Simulation summary

When a Pd4Ag5(001) slab [I4/mmm] (6.0 Å thick film) is calculated with r2SCAN+D3(BJ), the surface energy is 1.76 J/m². When Zr3Cu2Si4 [C2/m] is calculated with r2SCAN meta-GGA, the electrons per atom (filled shells, Zr 4d) is 3.3, the band centre from the Fermi level (filled shells, Zr 4d) is -2.74 eV, the electrons per atom (filled shells, Cu 3d) is 9.7, the band centre from the Fermi level (filled shells, Cu 3d) is -4.47 eV, the electrons per atom (filled shells, Si 3p) is 3.0 and the band centre from the Fermi level (filled shells, Si 3p) is -4.19 eV.